DFT (r2SCAN) run on tetragonal C2NV4 (P4122, no. 91) finished: volume of the conventional unit cell = 275.8 Å³, number of formula units Z = 4
r2SCAN+rVV10 run on monoclinic S2Se2VZr (C2/m, no. 12) finished: volume of the conventional unit cell = 259.6 Å³, number of formula units Z = 2
DFT (r2SCAN) run on tetragonal CdMg2Pb2Pd5 (I4/m, no. 87) finished: volume of the conventional unit cell (Z = 4) = 702.8 Å³, volume per atom = 17.57 Å³
DFT (r2SCAN) run on rhombohedral CLi2N2Ta2 (R-3m, no. 166) finished: volume of the conventional unit cell (hexagonal axes, Z = 3) = 205.6 Å³
DFT (r2SCAN) run on monoclinic Si4TaW (C2/m, no. 12) finished: volume of the conventional unit cell (Z = 2) = 167.3 Å³, volume per atom = 13.94 Å³
DFT (PBE) run on hexagonal BaO6PbV2 (P-6m2, no. 187) finished: volume of the conventional unit cell (Z = 1) = 135.9 Å³
r2SCAN+U run on tetragonal F8GdLiU (I-4, no. 82) finished: volume of the conventional unit cell = 310.9 Å³, number of atoms in the cell = 22
r2SCAN+rVV10 run on rhombohedral AsGaSe (R-3m, no. 166) finished: volume of the conventional unit cell (hexagonal axes, Z = 6) = 449.1 Å³
DFT-LDA run on orthorhombic AlAs2Ga4P3 (Imm2, no. 44) finished: volume of the conventional unit cell = 414.2 Å³, number of formula units Z = 2
DFT-LDA run on rhombohedral Br2CY2 (R-3m, no. 166) finished: volume of the conventional unit cell (hexagonal axes, 15 atoms) = 332.5 Å³
DFT (PBEsol) run on Lu3O4At (P4/mmm) finished: volume of the conventional unit cell = 136.1 Å³, number of atoms in the cell = 8, volume per atom = 17.01 Å³
DFT (PBEsol) run on tetragonal Ag2PS4Tl (I-42m, no. 121) finished: volume of the conventional unit cell = 348.5 Å³, number of formula units Z = 2, volume per atom = 21.78 Å³